Calculated properties

tetragonal Zr₂Cd (space group I4/mmm) by r²SCAN → superconducting gap Δ 0.47 meV, relative width of the superconducting gap distribution 82 %, London length λL 61 nm, coherence length ξ 110 nm, γ (with electron-phonon mass enhancement) 11 mJ/(K² mol of formula units), sum of the spin-up and spin-down DOS at the Fermi energy 0.90 per eV per atom
hexagonal ZrPtAl (space group P6̄2c) by PBEsol + SOC → superconducting gap Δ 0.049 meV, London length λL 130 nm, coherence length ξ 670 nm, γ (with electron-phonon mass enhancement) 4.3 mJ/(K² mol of formula units), sum of the spin-up and spin-down DOS at the Fermi energy 0.43 per eV per atom, unscreened plasma energy ħω_pl 1.8 eV
hexagonal InTi₄N₂S (space group P6̄m2) by r²SCAN → superconducting gap Δ 0.13 meV, London length λL 65 nm, coherence length ξ 420 nm, γ (with electron-phonon mass enhancement) 14 mJ/(K² mol of formula units), sum of the spin-up and spin-down DOS at the Fermi energy 0.51 per eV per atom, unscreened plasma energy ħω_pl 3.6 eV
orthorhombic Ca₄PtGa₃ (space group Pmm2) by r²SCAN → superconducting gap Δ 0.026 meV, London length λL 68 nm, coherence length ξ 2600 nm, γ (with electron-phonon mass enhancement) 15 mJ/(K² mol of formula units), sum of the spin-up and spin-down DOS at the Fermi energy 0.55 per eV per atom, unscreened plasma energy ħω_pl 3.4 eV
orthorhombic BaIrAl₂ (space group Cmcm) by PBEsol + SOC → superconducting gap Δ 0.053 meV, London length λL 74 nm, coherence length ξ 1200 nm, γ (with electron-phonon mass enhancement) 6.6 mJ/(K² mol of formula units), sum of the spin-up and spin-down DOS at the Fermi energy 0.49 per eV per atom, unscreened plasma energy ħω_pl 3.2 eV
tetragonal Pt₂RhSn (space group P4/mmm) by PBEsol + SOC → superconducting gap Δ 0.022 meV, London length λL 69 nm, coherence length ξ 2000 nm, γ (with electron-phonon mass enhancement) 9.7 mJ/(K² mol of formula units), sum of the spin-up and spin-down DOS at the Fermi energy 0.74 per eV per atom, unscreened plasma energy ħω_pl 3.4 eV
orthorhombic LaNi₂In (space group Pmma) by r²SCAN → superconducting gap Δ 0.023 meV, London length λL 64 nm, coherence length ξ 2900 nm, γ (with electron-phonon mass enhancement) 6.6 mJ/(K² mol of formula units), sum of the spin-up and spin-down DOS at the Fermi energy 0.50 per eV per atom, unscreened plasma energy ħω_pl 3.6 eV
hexagonal TaRu₃ (space group P6̄m2) by PBEsol + SOC → superconducting gap Δ 0.62 meV, relative width of the superconducting gap distribution 44 %, London length λL 42 nm, coherence length ξ 97 nm, γ (with electron-phonon mass enhancement) 14 mJ/(K² mol of formula units), sum of the spin-up and spin-down DOS at the Fermi energy 0.87 per eV per atom